Within AM05, rock-salt ScS (Fm3̄m) is found to have a volume of the conventional unit cell (Z = 4) of 136.5 Å³.

Within r2SCAN, GaAl₄N₂P₃ (I4̄m2) is found to have a unit cell volume of 314.4 Å³ and a number of formula units Z of 2.

alpha-VO(SO₄) (P4/n) was studied in r²SCAN+U+rVV10, where its conventional cell volume equals 153.7 Å³, its number of formula units Z equals 2 and its volume per atom equals 10.98 Å³.

Ca₃V₂O₈ (C2/m) was studied in r²SCAN+rVV10, where its cell volume V equals 329.4 Å³, its number of atoms in the cell equals 26 and its volume per atom equals 12.67 Å³.

Within SevenNet-0 (machine-learned potential), Ba₂SnTiO₆ (Amm2) is found to have a cell volume of 283.3 Å³, a number of formula units Z of 2 and a volume per atom of 14.16 Å³.

Ga₂Ge₇ (P3̄m1) was studied in r2SCAN, where its conventional cell volume equals 1598 Å³, its number of atoms in the cell equals 72 and its volume per atom equals 22.19 Å³.

Within r²SCAN+U+rVV10, RbMgCo₂Br₈ (P1̄) is found to have a unit-cell volume (12 atoms) of 348.8 Å³.

B2 ScRu (Pm3̄m) was studied in LDA, where its unit-cell volume equals 30.74 Å³ and its number of formula units Z equals 1.

TeMoN₃F₃ (Cm) was studied in PBE, where its volume of the unit cell equals 412.9 Å³ and its number of atoms in the cell equals 16.

Ta₂RhAu (Pmmm) was studied in r2SCAN, where its volume of the unit cell equals 65.36 Å³ and its number of atoms in the cell equals 4.

Y₂Co₃Ge₅ (Ibam) was studied in r2SCAN, where its cell volume V equals 644.0 Å³, its number of atoms in the cell equals 40 and its volume per atom equals 16.10 Å³.

Within r2SCAN, double perovskite Ba₂CdWO₆ is found to have a cell volume V (Z = 4) of 585.2 Å³.